{"formula": "Ba3O2", "sg": "I41md", "xc": "r²SCAN+rVV10", "E_coh per atom [eV atom⁻¹]": 4.65, "D_calc [g/cc]": 4.05}
{"formula": "HgO12Pu3Tl2", "sg": "#12", "xc": "r²SCAN", "E_coh per atom [eV atom⁻¹]": 4.63, "D_calc [g/cc]": 8.34, "E_form (SOC) [eV atom⁻¹]": -1.993}
{"formula": "Cl7CsZr2", "sg": "#11", "xc": "r²SCAN+rVV10", "E_coh per atom [eV atom⁻¹]": 4.41, "D_calc [g/cc]": 3.41}
{"formula": "uranium oxide selenide", "sg": "#129", "xc": "r²SCAN", "E_coh per atom [eV atom⁻¹]": 6.30, "D_calc [g/cc]": 10.22, "E_form (SOC) [eV atom⁻¹]": -2.700, "lab value": "density = 10.4 g/cm³ (tetragonal)"}
{"formula": "BeCaN4Si2", "sg": "#82", "xc": "AFQMC", "E_coh per atom [eV atom⁻¹]": 5.420}
{"formula": "La5Y3", "sg": "Cmmm", "xc": "r²SCAN", "E_coh per atom [eV atom⁻¹]": 3.96, "D_calc [g/cc]": 5.58}
{"formula": "AsAuBa5", "sg": "#11", "xc": "r²SCAN+rVV10", "E_coh per atom [eV atom⁻¹]": 3.23, "D_calc [g/cc]": 4.63, "E_form (SOC) [eV atom⁻¹]": -0.656}
{"formula": "La3AgO", "sg": "Cmcm", "xc": "r²SCAN+rVV10", "E_coh per atom [eV atom⁻¹]": 5.06, "D_calc [g/cc]": 7.11}
{"formula": "Rb2PuBr6", "sg": "Fm-3m", "xc": "r²SCAN+rVV10", "E_coh per atom [eV atom⁻¹]": 3.40, "D_calc [g/cc]": 4.74, "E_form (SOC) [eV atom⁻¹]": -1.846}
{"formula": "Ba2CuIr3O12", "sg": "C2/m", "xc": "r²SCAN", "E_coh per atom [eV atom⁻¹]": 4.83, "D_calc [g/cc]": 7.62}
{"formula": "CeCrGe3", "sg": "P63/mmc", "xc": "r²SCAN", "E_coh per atom [eV atom⁻¹]": 4.28, "D_calc [g/cc]": 7.09}
{"formula": "GeTe", "sg": "Pmn21", "xc": "AFQMC", "E_coh per atom [eV atom⁻¹]": 3.130, "lab value": "GeTe (R3m): cohesive energy = 589 kJ/mol (heats of formation)"}
{"formula": "UPu4S10", "sg": "I4/m", "xc": "r²SCAN", "E_coh per atom [eV atom⁻¹]": 5.02, "D_calc [g/cc]": 7.50, "E_form (SOC) [eV atom⁻¹]": -1.829}
{"formula": "BrI2Np", "sg": "#12", "xc": "r²SCAN+rVV10", "E_coh per atom [eV atom⁻¹]": 3.84, "D_calc [g/cc]": 5.65, "E_form (SOC) [eV atom⁻¹]": -1.452}
{"formula": "AgAlBa3", "sg": "#11", "xc": "r²SCAN", "E_coh per atom [eV atom⁻¹]": 2.67, "D_calc [g/cc]": 4.33}
{"formula": "Ba3Pd", "sg": "Imm2", "xc": "r²SCAN+rVV10", "E_coh per atom [eV atom⁻¹]": 3.02, "D_calc [g/cc]": 4.53}